Calculated properties

- KTeO3 (space group Ima2): r2SCAN total magnetic moment 0.00 μB/formula unit
- Y4FePb12 (space group Im-3m): PBE (remark: another spin order may be lower) magnetic moment 2.5 μB/formula unit
- Rb2KCo2O4 (space group Fdd2): PBE+U (remark: another spin order may be lower) net magnetic moment 1.00 μB per formula unit
- V6SeS11 (space group P31m): r2SCAN+rVV10 (remark: the magnetic order is undecided) magnetic moment 6.00 μB/formula unit
- Ga15SbS16 (space group P3m1): HSE06+D3 total spin moment 0.00 μB/formula unit
- La2NiVO6 (space group R-3): HSE06 total spin moment 1.0 μB per formula unit
- Mo15S19 (space group P63/m): r2SCAN (remark: the magnetic order is undecided) net magnetisation 0.88 μB per formula unit
- Na2FeInO4 (space group P2/m): r2SCAN magnetic moment per formula unit 0.00 μB
- ThCr2Si2-type NpCo2Si2: OFR2 (remark: not the ground state) total magnetic moment per formula unit 3.75 μB
- β-Pu2O3: r2SCAN (remark: other calculations of this phase find no net moment) net magnetic moment 10.0 μB per formula unit
- Rb2NaLiTe2 (space group P4/nmm): r2SCAN+rVV10 total spin moment 0.00 μB per formula unit
- Er2LuC2 (space group P21/m): r2SCAN (remark: 4f moments left out; the magnetic order is undecided) magnetic moment 0.98 μB per formula unit
- tetragonal rutile VO2: WC total magnetic moment 1.00 μB per formula unit
- NiSO4 (space group Cmcm): LDA (remark: other calculations of this phase find no net moment) net magnetic moment 2.00 μB per formula unit
- ScGaO3 (space group C2/m): PBEsol net magnetic moment 0.00 μB/formula unit
- Ti2CrN3 (space group Immm): PBE magnetic moment 1.96 μB per formula unit